Simulation summary

Sn5AuSe4 [#139] by r2SCAN+rVV10 -> unit cell volume 512.2 Å³, number of atoms in the cell 20
Ga2CuLa [#166] by HSE12s -> unit cell volume (hexagonal axes) 256.1 Å³, number of formula units Z 3
Mo2Ag2O7 [#2] by HSE06 hybrid DFT (remark: it relaxed far from the starting structure) -> unit cell volume 315.7 Å³, number of formula units Z 2
Ru4NiCo3 [#229] by HSE06 hybrid DFT (remark: doubtful) -> unit cell volume 211.6 Å³, number of formula units Z 2, volume per atom 13.22 Å³
LiH [#225] by PBEsol+D3(BJ) -> unit cell volume (Z = 4) 59.85 Å³
Ta4NbWC3 [P3m1] by HSE06 hybrid DFT -> unit cell volume (9 atoms) 121.6 Å³, volume per atom 13.52 Å³
Ni6GaZr [#123] by r2SCAN+rVV10 -> unit cell volume 94.50 Å³, number of atoms in the cell 8, volume per atom 11.81 Å³
CaTaO3 [Pm-3m] by r2SCAN meta-GGA -> unit cell volume 63.91 Å³, number of atoms in the cell 5, volume per atom 12.78 Å³
NiAu3In [I4mm] by r2SCAN meta-GGA -> unit cell volume (Z = 2) 169.0 Å³
Ag3Cu2Zr [#44] by GGA-PBEsol -> unit cell volume 188.9 Å³, number of atoms in the cell 12, volume per atom 15.74 Å³
MnNi3Ge [P4/nmm] by GGA-PBE -> unit cell volume 128.9 Å³, number of atoms in the cell 10
MgSrSbI [#166] by r2SCAN+rVV10 -> unit cell volume (hexagonal axes, Z = 6) 855.8 Å³
Li3Au [Fm-3m] by PBE+D3(BJ) -> unit cell volume (Z = 4) 230.0 Å³
ordered W0.5Mo0.5C [#25] by r2SCAN meta-GGA -> unit cell volume (4 atoms) 41.70 Å³, volume per atom 10.42 Å³
InI2F [P63/mmc] by r2SCAN+rVV10 -> unit cell volume (8 atoms) 247.4 Å³, volume per atom 30.93 Å³
MgAgAs-type PdYbSb by SevenNet-l3i5 (machine-learned potential) -> unit cell volume 291.2 Å³, number of formula units Z 4, volume per atom 24.26 Å³